First-principles data

- Ga9Ru5La2 [I4/mmm]: r²SCAN energy above hull 3 meV/atom, cohesive energy 4.58 eV/atom, states at Fermi level 0.25 per eV per atom, unenhanced Sommerfeld coefficient 9.6 mJ/(mol K²), density 8.82 g/cm³
- BiZnO3 [R3]: r²SCAN isochoric heat capacity (50 K) 23.5 J/(mol K), isochoric heat capacity (100 K) 53.5 J/(mol K), isochoric heat capacity (200 K) 89.0 J/(mol K), isochoric heat capacity (298 K) 105.0 J/(mol K), isochoric heat capacity (600 K) 119.0 J/(mol K), isochoric heat capacity (1000 K) 122.5 J/(mol K)
- GaMo2C [P-6m2]: PBEsol+DMFT electronic heat capacity coefficient γ 5.568 mJ/(mol K²)
- Ga5MnHf [P4/mmm]: r²SCAN energy above hull 37 meV/atom, cohesive energy 3.67 eV/atom, states at Fermi level 0.27 per eV per atom, unenhanced Sommerfeld coefficient 4.41 mJ/(mol K²), density 8.39 g/cm³, formation energy with spin-orbit coupling -0.275 eV/atom
- Sn12ScSr3 [P4/mmm]: r²SCAN energy above hull 92 meV/atom, cohesive energy 3.37 eV/atom, states at Fermi level 0.39 per eV per atom, unenhanced Sommerfeld coefficient 14.7 mJ/(mol K²), density 6.57 g/cm³, formation energy with spin-orbit coupling -0.335 eV/atom
- Bi2AmO4At [P4/mmm]: r²SCAN energy above hull 0.0 meV/atom, states at Fermi level 0.03 per eV per atom, unenhanced Sommerfeld coefficient 0.56 mJ/(mol K²), density 9.93 g/cm³, formation energy with spin-orbit coupling -1.736 eV/atom
- Cu2YCa [Amm2]: r²SCAN energy above hull 46 meV/atom, cohesive energy 3.64 eV/atom, states at Fermi level 0.61 per eV per atom, unenhanced Sommerfeld coefficient 5.72 mJ/(mol K²), density 4.75 g/cm³
- NiPd3Sb8 [R-3]: PBEsol+DMFT electronic heat capacity coefficient γ 9.43 mJ/(mol K²)